DFT results

[DFT-r2SCAN] CaHf3N4 in P6_3/mmc, No. 194: ρλ figure of merit along the worst transport axis = 25.2 ×10⁻¹⁶ Ω m²
[DFT-r2SCAN] Pt2Ge3 in P63/mmc: ρλ figure of merit along the worst transport axis = 20.5 ×10⁻¹⁶ Ω m²
[DFT-r2SCAN] Ag2Au2Ge in C2/m, No. 12: ρλ figure of merit along the worst transport axis = 17.4 ×10⁻¹⁶ Ω m²
[DFT-r2SCAN] PdCuAl2 in P4/mmm: ρλ figure of merit along the worst transport axis = 14.0 ×10⁻¹⁶ Ω m²
[DFT-r2SCAN] Ba3Ca2Mg3 in Immm, No. 71: ρλ figure of merit along the worst transport axis = 43.5 ×10⁻¹⁶ Ω m², current spin polarisation P = 8 %
[DFT-r2SCAN] LaAg2Zn4 in I4/mmm, No. 139: ρλ figure of merit along the worst transport axis = 18.4 ×10⁻¹⁶ Ω m²
[DFT-r2SCAN] CaLa4Ir2 in Ima2, No. 46: ρλ figure of merit along the worst transport axis = 40.7 ×10⁻¹⁶ Ω m²
[DFT-r2SCAN] ZrTa3B4 in Pmm2, No. 25: ρλ figure of merit along the worst transport axis = 33.2 ×10⁻¹⁶ Ω m²
[DFT-r2SCAN] ErIrSi in Pnma, No. 62: ρλ figure of merit along the worst transport axis = 37.4 ×10⁻¹⁶ Ω m²
[DFT-r2SCAN] CaRhSn in Pnma, No. 62: ρλ figure of merit along the worst transport axis = 25.7 ×10⁻¹⁶ Ω m²
[DFT-r2SCAN] NbRuP in Pnma, No. 62: ρλ figure of merit along the worst transport axis = 66.5 ×10⁻¹⁶ Ω m²
[DFT-r2SCAN] LaCuAu4Al2 in R-3m, No. 166: ρλ figure of merit along the worst transport axis = 32.9 ×10⁻¹⁶ Ω m²
[DFT-r2SCAN] U2Cu4As5 in I4/mmm, No. 139: ρλ figure of merit along the worst transport axis = 130 ×10⁻¹⁶ Ω m²
[r²SCAN+rVV10] Ba3PtAs4 in Immm, No. 71: ρλ figure of merit along the worst transport axis = 687 ×10⁻¹⁶ Ω m²
[DFT-r2SCAN] Ca2Ni3ZnP4 in P-4m2, No. 115: ρλ figure of merit along the worst transport axis = 42.1 ×10⁻¹⁶ Ω m²
[DFT-r2SCAN] Ti4WAl3 in P4/mmm, No. 123: ρλ figure of merit along the worst transport axis = 20.8 ×10⁻¹⁶ Ω m², current spin polarisation P = 16 %
[DFT-r2SCAN] Au3Zn7 in C2/m, No. 12: ρλ figure of merit along the worst transport axis = 10.5 ×10⁻¹⁶ Ω m²
[r²SCAN+rVV10] Y6SbTe2Se3 in C2/m, No. 12: ρλ figure of merit along the worst transport axis = 39.0 ×10⁻¹⁶ Ω m²
[DFT-r2SCAN] La2Pt6GaB in I4mm: ρλ figure of merit along the worst transport axis = 32.2 ×10⁻¹⁶ Ω m²
[DFT-r2SCAN] BaPd6In12 in R-3m: ρλ figure of merit along the worst transport axis = 23.9 ×10⁻¹⁶ Ω m²
[DFT-r2SCAN] Ba8RhPd2Pt in Cmmm, No. 65: ρλ figure of merit along the worst transport axis = 66.6 ×10⁻¹⁶ Ω m²
[r²SCAN+rVV10] La4Bi2SbSe in P2/m: ρλ figure of merit along the worst transport axis = 34.1 ×10⁻¹⁶ Ω m²
[DFT-r2SCAN] Mg2Cu2Al3 in C2/m, No. 12: ρλ figure of merit along the worst transport axis = 15.6 ×10⁻¹⁶ Ω m²
[r²SCAN+rVV10] Y6Bi5Se in C2/m: ρλ figure of merit along the worst transport axis = 42.4 ×10⁻¹⁶ Ω m²
[DFT-r2SCAN] YNiGa3 in Pnma, No. 62: ρλ figure of merit along the worst transport axis = 51.9 ×10⁻¹⁶ Ω m²
[DFT-r2SCAN] Fe2MnAl in P4mm, No. 99: ρλ figure of merit along the worst transport axis = 11.7 ×10⁻¹⁶ Ω m², current spin polarisation P = 68 %
[DFT-r2SCAN] Zr2PdZn in P4/mmm, No. 123: ρλ figure of merit along the worst transport axis = 12.8 ×10⁻¹⁶ Ω m²
[DFT-r2SCAN] Ti5Rh6Cu in Immm, No. 71: ρλ figure of merit along the worst transport axis = 36.5 ×10⁻¹⁶ Ω m²
[DFT-r2SCAN] La2Cu2As3O in P2_1/m, No. 11: ρλ figure of merit along the worst transport axis = 206 ×10⁻¹⁶ Ω m²
[DFT-r2SCAN] La4PtAgAu2 in R-3m, No. 166: ρλ figure of merit along the worst transport axis = 14.8 ×10⁻¹⁶ Ω m²
[DFT-r2SCAN] Ti6CN in P-31c: ρλ figure of merit along the worst transport axis = 30.0 ×10⁻¹⁶ Ω m²
[DFT-r2SCAN] Sr2Mg3 in Cmce, No. 64: ρλ figure of merit along the worst transport axis = 29.3 ×10⁻¹⁶ Ω m²